Calculated properties

Crystal & Space group & System & Functional & Result \\
\hline
SrHgSbH & P3m1 & element: Sr & PBEsol, harmonic & edge ratio ν$_{high}$/ν$_{low}$ of the lowest-frequency vibrational band gap calculated with PBEsol (1 if no gap opens) 1.31; E$_{ZPE}$ from PBEsol phonons 48.2 meV/atom; phonon entropy at 298 K calculated with the PBEsol functional 154.4 J/(mol K); normalized first moment of the Sr partial phonon DOS (PBEsol) 90 cm^-1; mean force constant of Sr (PBEsol) 46 N/m; DFT-PBEsol per-axis ⟨u²⟩^(1/2) of Sr at T = 0 K 0.0503 Å \\
ordered Mg$_{0.5}$Zn$_{0.5}$Ag & Fm$\bar{3}$m & - & PET-OMAD-S (machine-learned potential) & lowest zone-center optical phonon frequency (negative if imaginary) 98.29 cm^-1; mean linear thermal expansivity at room temperature 23.30 ×10⁻⁶ K⁻¹; average Grüneisen parameter at room temperature 2.452; heat capacity at constant pressure (300 K) 50.18 J/(mol K); entropy at 298.15 K 80.40 J/(mol K) \\
D022 NbAl3 & I4/mmm & - & PBEsol, quasi-harmonic to first order, at constant pressure & molar heat capacity C$_p$ at room temperature using the PBEsol functional 88.8 J/(mol K) \\
Pd$_3$Hg$_2$ & I4/mmm & - & a learned potential, harmonic, on a structure that the potential relaxed and DFT didn't & upper-to-lower edge frequency ratio of the lowest phonon band gap (machine-learning potential, 1 if no gap) 1; zero-point vibrational energy (ZPVE) from a machine-learning interatomic potential 22.0 meV/atom; harmonic lattice entropy at 298 K from ML force field phonons 207.5 J/(mol K) \\